Crystal & Space group & Theory & Remark & Magnetic moment [μB per formula unit] \\
\hline
Sc$_2$TiLaO$_6$ & I-42m & GGA-PBE & another spin order may be lower & 1.0 \\